Simulation summary

We ran SevenNet-l3i5+D3(BJ) (machine-learned potential) on Ga6InAlP2As6 (space group #8) and found that its unit-cell volume is 728.3 Å³ and its number of formula units Z is 2.
We ran DFT-PBEsol on cesium potassium cadmium oxide (CsKCdO2) (space group #12) and found that its unit-cell volume (20 atoms) is 452.1 Å³.